{"compound": "NaBaMgGaSe4", "space_group": "No. 82", "method": "PBEsol", "unit cell volume (Z = 2) [Å³]": 425.9}
{"compound": "TaNbAl10", "space_group": "No. 149", "method": "PBE", "unit cell volume [Å³]": 196.4, "number of formula units Z": 1}
{"compound": "LiBiO3", "space_group": "No. 161", "method": "r2SCAN", "unit cell volume (hexagonal axes, 30 atoms) [Å³]": 346.8}
{"compound": "Ba2ZnO3", "space_group": "No. 15", "method": "PBEsol", "unit cell volume [Å³]": 813.8, "number of atoms in the cell": 48, "volume per atom [Å³]": 16.95}